formula; symmetry; theory; result
ZnBeS2; Cm; DFT-r2SCAN; "first-order pressure coefficient of the electronic gap -30.1 meV/GPa; computed slope of E_g versus the natural logarithm of volume 2.63 eV; computed dE_g^dir/d ln V 1.69 eV; bulk modulus 87.1 GPa"
NiCo2O6; C2/m; r2SCAN+U+rVV10; "first-order pressure coefficient of the electronic gap -41.6 meV/GPa; computed slope of E_g versus the natural logarithm of volume 2.00 eV; computed dE_g^dir/d ln V 2.41 eV; fractional change in magnetic moment per fractional change in volume 0.26; bulk modulus 48.0 GPa"
LaCo3Cr4O12; Im-3; r2SCAN+U; "first-order pressure coefficient of the electronic gap 4.1 meV/GPa; computed slope of E_g versus the natural logarithm of volume -0.91 eV; computed dE_g^dir/d ln V -1.32 eV; fractional change in magnetic moment per fractional change in volume 0.40; bulk modulus 222 GPa"
CaMgSn; P4/nmm; DFT-r2SCAN; "first-order pressure coefficient of the electronic gap -7.0 meV/GPa; computed slope of E_g versus the natural logarithm of volume 0.30 eV; computed dE_g^dir/d ln V 0.66 eV; bulk modulus 43.1 GPa"